Calculated properties

1. Pd9AlSn2 in P-3m1: PBEsol unit cell volume (Z = 1) 182.7 Å³, volume per atom 15.23 Å³
2. PdPtAs4 in P21/c: LDA unit cell volume 209.8 Å³, number of atoms in the cell 12
3. Y4GeSe2S in P2/m: r2SCAN volume of the unit cell (Z = 1) 190.2 Å³
4. LiBaP in P-6m2: MACE-MPA-0 (machine-learned potential) unit-cell volume 77.80 Å³, number of atoms in the cell 3
5. RaPbO3 in Pm-3m: r²SCAN+rVV10 conventional cell volume (5 atoms) 80.55 Å³, volume per atom 16.11 Å³
6. Zr2ScPt3Zn3 in Amm2: r2SCAN unit cell volume 312.0 Å³, number of formula units Z 2
7. NiRh3Al5O in I-4m2: r2SCAN unit cell volume (Z = 4) 509.2 Å³
8. Zr3NbN4 in P4/mmm: r2SCAN cell volume V 93.93 Å³, number of formula units Z 1, volume per atom 11.74 Å³
9. Sc6NiPt3Cu6 in P-6: PBEsol cell volume 261.8 Å³, number of formula units Z 1
10. TaNiRhZn in I-4m2: r2SCAN volume of the conventional unit cell (8 atoms) 109.4 Å³
11. α-AgVO3 in C2/c: r2SCAN unit cell volume (Z = 8) 576.8 Å³
12. AgTe in C2/m: optB86b-vdW volume of the conventional unit cell 454.9 Å³, number of atoms in the cell 16, volume per atom 28.43 Å³